Computed values

Task: estimate the PET-OMat-S (machine-learned potential) result for FeCo3N4 in P-43m.
Answer: volume of the unit cell (8 atoms) 76.37 Å³

Q: What does MACE-MPA-0 (machine-learned potential) give for LiTaO3 in P-1, No. 2?
A: The volume of the conventional unit cell (Z = 2) is 127.8 Å³ and the volume per atom is 12.78 Å³.

Q: What does LDA give for Na3LiCl4 in P-43m, No. 215?
A: The cell volume V is 200.3 Å³ and the number of formula units Z is 1.

Task: estimate the PBEsol result for Ga3Al2BN6 in P3m1, No. 156.
Answer: volume of the conventional unit cell (Z = 1) 122.2 Å³

Q: What does PBE0-1/3 give for CuInSnTe3Se in P1, No. 1?
A: The unit cell volume is 220.5 Å³ and the number of formula units Z is 1.

Task: estimate the MS-B86bl result for MgCuAl in I4mm, No. 107.
Answer: volume of the unit cell 96.11 Å³ and number of formula units Z 2

Q: What does r²SCAN+rVV10 give for La2Pb2SO3Cl2 in Pm, No. 6?
A: The unit-cell volume is 234.5 Å³, the number of atoms in the cell is 10 and the volume per atom is 23.45 Å³.

Q: What does PBE+D3(BJ) give for Tl2SbBi in P4/mmm, No. 123?
A: The cell volume V (4 atoms) is 118.2 Å³.